orthorhombic lithium metagermanate (Li₂GeO₃) (space group #36), electrons
functional: r2SCAN+SOC
Seebeck coefficient at 600 K and a carrier concentration of 1e+18 cm⁻³: -504 uV/K
Seebeck coefficient at 600 K and a carrier concentration of 1e+19 cm⁻³: -308 uV/K
Seebeck coefficient at 600 K and a carrier concentration of 1e+20 cm⁻³: -132 uV/K

orthorhombic GeSSb (space group #52), holes
functional: HSE06+SOC
Seebeck coefficient at 600 K and a carrier concentration of 1e+18 cm⁻³: 724 uV/K
Seebeck coefficient at 600 K and a carrier concentration of 1e+19 cm⁻³: 526 uV/K
Seebeck coefficient at 600 K and a carrier concentration of 1e+20 cm⁻³: 330 uV/K
Seebeck coefficient at 600 K and a carrier concentration of 1e+21 cm⁻³: 148 uV/K

orthorhombic ClO₄PbRe (space group #31), electrons
functional: HSE06+SOC
Seebeck coefficient at 600 K and a carrier concentration of 1e+18 cm⁻³: -745 uV/K
Seebeck coefficient at 600 K and a carrier concentration of 1e+19 cm⁻³: -546 uV/K
Seebeck coefficient at 600 K and a carrier concentration of 1e+20 cm⁻³: -348 uV/K
Seebeck coefficient at 600 K and a carrier concentration of 1e+21 cm⁻³: -152 uV/K

orthorhombic CdHgS₂ (space group #33), holes
functional: HSE06+SOC
Seebeck coefficient at 600 K and a carrier concentration of 1e+18 cm⁻³: 658 uV/K
Seebeck coefficient at 600 K and a carrier concentration of 1e+19 cm⁻³: 461 uV/K
Seebeck coefficient at 600 K and a carrier concentration of 1e+20 cm⁻³: 268 uV/K
Seebeck coefficient at 600 K and a carrier concentration of 1e+21 cm⁻³: 105 uV/K

triclinic AlCu₄In₃Se₈ (space group #1), holes
functional: r2SCAN+SOC
remark: The undoped crystal's own electrons and holes change the coefficient by 10 μV/K or more up to 10¹⁹ per cm³ at 600 K and up to 10²⁰ at 900 K, and the second set's often at heavier doping and lower temperature too. Those values, of which some even have their sign reversed, hang on the gap, and on giving electrons and holes the same relaxation time. r2SCAN usually makes a gap too narrow. HSE06 gives these bands a gap of 1.01 eV
Seebeck coefficient at 600 K and a carrier concentration of 1e+18 cm⁻³: -113 uV/K
Seebeck coefficient at 600 K and a carrier concentration of 1e+19 cm⁻³: 405 uV/K
Seebeck coefficient at 600 K and a carrier concentration of 1e+20 cm⁻³: 282 uV/K
Seebeck coefficient at 600 K and a carrier concentration of 1e+21 cm⁻³: 119 uV/K

rhombohedral S₂Sb₂Se (space group #166), holes
functional: HSE06+SOC
Seebeck coefficient at 600 K and a carrier concentration of 1e+18 cm⁻³: 687 uV/K
Seebeck coefficient at 600 K and a carrier concentration of 1e+19 cm⁻³: 492 uV/K
Seebeck coefficient at 600 K and a carrier concentration of 1e+20 cm⁻³: 298 uV/K
Seebeck coefficient at 600 K and a carrier concentration of 1e+21 cm⁻³: 123 uV/K

In3AsSe3 (space group Cm), holes
functional: r2SCAN+SOC
remark: The undoped crystal's own electrons and holes change the coefficient by 10 μV/K or more up to 10¹⁸ per cm³ at 600 K and up to 10¹⁹ at 900 K, and the second set's often at heavier doping and lower temperature too. Those values, of which some even have their sign reversed, hang on the gap, and on giving electrons and holes the same relaxation time. r2SCAN usually makes a gap too narrow. HSE06 gives these bands a gap of 0.91 eV
Seebeck coefficient at 600 K and a carrier concentration of 1e+18 cm⁻³: 236 uV/K
Seebeck coefficient at 600 K and a carrier concentration of 1e+19 cm⁻³: 450 uV/K
Seebeck coefficient at 600 K and a carrier concentration of 1e+20 cm⁻³: 259 uV/K
Seebeck coefficient at 600 K and a carrier concentration of 1e+21 cm⁻³: 66 uV/K

triclinic C₁₈H₁₅AgN₄O₄ (space group #2), holes
functional: HSE06+SOC
remark: The holes are so heavy that they may hop rather than move in bands, which the calculation assumes
Seebeck coefficient at 600 K and a carrier concentration of 1e+18 cm⁻³: 719 uV/K
Seebeck coefficient at 600 K and a carrier concentration of 1e+19 cm⁻³: 521 uV/K
Seebeck coefficient at 600 K and a carrier concentration of 1e+20 cm⁻³: 322 uV/K
Seebeck coefficient at 600 K and a carrier concentration of 1e+21 cm⁻³: 111 uV/K

orthorhombic CuPtRhS₄ (space group #74), holes
functional: r2SCAN+SOC
remark: The undoped crystal's own electrons and holes change the coefficient by 10 μV/K or more up to 10¹⁹ per cm³ at 600 K and up to 10²⁰ at 900 K, and the second set's often at heavier doping and lower temperature too. Those values, of which some even have their sign reversed, hang on the gap, and on giving electrons and holes the same relaxation time. r2SCAN usually makes a gap too narrow. HSE06 gives these bands a gap of 1.32 eV
Seebeck coefficient at 600 K and a carrier concentration of 1e+18 cm⁻³: -90 uV/K
Seebeck coefficient at 600 K and a carrier concentration of 1e+19 cm⁻³: 584 uV/K
Seebeck coefficient at 600 K and a carrier concentration of 1e+20 cm⁻³: 422 uV/K
Seebeck coefficient at 600 K and a carrier concentration of 1e+21 cm⁻³: 224 uV/K

trigonal Se₂Te (space group #164), electrons
functional: r2SCAN+SOC
remark: The undoped crystal's own electrons and holes change the coefficient by 10 μV/K or more up to 10¹⁸ per cm³ at 300 K, up to 10¹⁹ at 600 K and up to 10²⁰ at 900 K, and the second set's often at heavier doping and lower temperature too. Those values, of which some even have their sign reversed, hang on the gap, and on giving electrons and holes the same relaxation time. r2SCAN usually makes a gap too narrow. HSE06 gives these bands a gap of 0.15 eV
Seebeck coefficient at 600 K and a carrier concentration of 1e+18 cm⁻³: 13 uV/K
Seebeck coefficient at 600 K and a carrier concentration of 1e+19 cm⁻³: -71 uV/K
Seebeck coefficient at 600 K and a carrier concentration of 1e+20 cm⁻³: -100 uV/K

tetragonal Ba₄OPSb (space group #107), holes
functional: HSE06+SOC
Seebeck coefficient at 600 K and a carrier concentration of 1e+18 cm⁻³: 490 uV/K
Seebeck coefficient at 600 K and a carrier concentration of 1e+19 cm⁻³: 296 uV/K
Seebeck coefficient at 600 K and a carrier concentration of 1e+20 cm⁻³: 136 uV/K
Seebeck coefficient at 600 K and a carrier concentration of 1e+21 cm⁻³: 66 uV/K

orthorhombic Bi₂MgSr₂ (space group #36), holes
functional: HSE06+SOC
Seebeck coefficient at 600 K and a carrier concentration of 1e+18 cm⁻³: 464 uV/K
Seebeck coefficient at 600 K and a carrier concentration of 1e+19 cm⁻³: 301 uV/K
Seebeck coefficient at 600 K and a carrier concentration of 1e+20 cm⁻³: 137 uV/K
Seebeck coefficient at 600 K and a carrier concentration of 1e+21 cm⁻³: 35 uV/K

monoclinic O₅SeW (space group #9), holes
functional: HSE06+SOC
Seebeck coefficient at 600 K and a carrier concentration of 1e+18 cm⁻³: 707 uV/K
Seebeck coefficient at 600 K and a carrier concentration of 1e+19 cm⁻³: 509 uV/K
Seebeck coefficient at 600 K and a carrier concentration of 1e+20 cm⁻³: 312 uV/K
Seebeck coefficient at 600 K and a carrier concentration of 1e+21 cm⁻³: 126 uV/K

tetragonal Ba₂HfSe₄ (space group #139), electrons
functional: HSE06+SOC
Seebeck coefficient at 600 K and a carrier concentration of 1e+18 cm⁻³: -489 uV/K
Seebeck coefficient at 600 K and a carrier concentration of 1e+19 cm⁻³: -291 uV/K
Seebeck coefficient at 600 K and a carrier concentration of 1e+20 cm⁻³: -101 uV/K

trigonal BaGaHSn (space group #156), holes
functional: HSE06+SOC
Seebeck coefficient at 600 K and a carrier concentration of 1e+18 cm⁻³: 377 uV/K
Seebeck coefficient at 600 K and a carrier concentration of 1e+19 cm⁻³: 204 uV/K
Seebeck coefficient at 600 K and a carrier concentration of 1e+20 cm⁻³: 107 uV/K

tetragonal Li₈N₂Se (space group #109), electrons
functional: HSE06+SOC
Seebeck coefficient at 600 K and a carrier concentration of 1e+18 cm⁻³: -448 uV/K
Seebeck coefficient at 600 K and a carrier concentration of 1e+19 cm⁻³: -254 uV/K
Seebeck coefficient at 600 K and a carrier concentration of 1e+20 cm⁻³: -99 uV/K

orthorhombic Ag₂F₇MgSc (space group #44), electrons
functional: r2SCAN+SOC
Seebeck coefficient at 600 K and a carrier concentration of 1e+18 cm⁻³: -520 uV/K
Seebeck coefficient at 600 K and a carrier concentration of 1e+19 cm⁻³: -324 uV/K
Seebeck coefficient at 600 K and a carrier concentration of 1e+20 cm⁻³: -144 uV/K

hexagonal GeHoLi (space group #189), electrons
functional: hybrid DFT (HSE06)
Seebeck coefficient at 600 K and a carrier concentration of 1e+18 cm⁻³: -32 uV/K
Seebeck coefficient at 600 K and a carrier concentration of 1e+19 cm⁻³: -36 uV/K
Seebeck coefficient at 600 K and a carrier concentration of 1e+20 cm⁻³: -56 uV/K
Seebeck coefficient at 600 K and a carrier concentration of 1e+21 cm⁻³: -23 uV/K

orthorhombic dicalcium silicide, holes
functional: HSE06+SOC
Seebeck coefficient at 600 K and a carrier concentration of 1e+18 cm⁻³: 535 uV/K
Seebeck coefficient at 600 K and a carrier concentration of 1e+19 cm⁻³: 342 uV/K
Seebeck coefficient at 600 K and a carrier concentration of 1e+20 cm⁻³: 159 uV/K
Seebeck coefficient at 600 K and a carrier concentration of 1e+21 cm⁻³: 45 uV/K

monoclinic aluminium oxide (Al₂O₃) (space group #12), holes
functional: r2SCAN+SOC
Seebeck coefficient at 600 K and a carrier concentration of 1e+18 cm⁻³: 732 uV/K
Seebeck coefficient at 600 K and a carrier concentration of 1e+19 cm⁻³: 533 uV/K
Seebeck coefficient at 600 K and a carrier concentration of 1e+20 cm⁻³: 336 uV/K
Seebeck coefficient at 600 K and a carrier concentration of 1e+21 cm⁻³: 146 uV/K

tetragonal As₄BeMgSi₂ (space group #82), electrons
functional: HSE06+SOC
Seebeck coefficient at 600 K and a carrier concentration of 1e+18 cm⁻³: -528 uV/K
Seebeck coefficient at 600 K and a carrier concentration of 1e+19 cm⁻³: -337 uV/K
Seebeck coefficient at 600 K and a carrier concentration of 1e+20 cm⁻³: -185 uV/K
Seebeck coefficient at 600 K and a carrier concentration of 1e+21 cm⁻³: -82 uV/K

LaMoO5 (space group P21/c), holes
functional: HSE06+SOC
remark: The holes are so heavy that they may hop rather than move in bands, which the calculation assumes
Seebeck coefficient at 600 K and a carrier concentration of 1e+18 cm⁻³: 782 uV/K
Seebeck coefficient at 600 K and a carrier concentration of 1e+19 cm⁻³: 584 uV/K
Seebeck coefficient at 600 K and a carrier concentration of 1e+20 cm⁻³: 384 uV/K
Seebeck coefficient at 600 K and a carrier concentration of 1e+21 cm⁻³: 176 uV/K

orthorhombic BaF₄OTi (space group #57), holes
functional: HSE06+SOC
Seebeck coefficient at 600 K and a carrier concentration of 1e+18 cm⁻³: 748 uV/K
Seebeck coefficient at 600 K and a carrier concentration of 1e+19 cm⁻³: 550 uV/K
Seebeck coefficient at 600 K and a carrier concentration of 1e+20 cm⁻³: 351 uV/K
Seebeck coefficient at 600 K and a carrier concentration of 1e+21 cm⁻³: 149 uV/K

monoclinic AlCaLiN₂ (space group #14), holes
functional: r2SCAN+SOC
Seebeck coefficient at 600 K and a carrier concentration of 1e+18 cm⁻³: 777 uV/K
Seebeck coefficient at 600 K and a carrier concentration of 1e+19 cm⁻³: 578 uV/K
Seebeck coefficient at 600 K and a carrier concentration of 1e+20 cm⁻³: 382 uV/K
Seebeck coefficient at 600 K and a carrier concentration of 1e+21 cm⁻³: 195 uV/K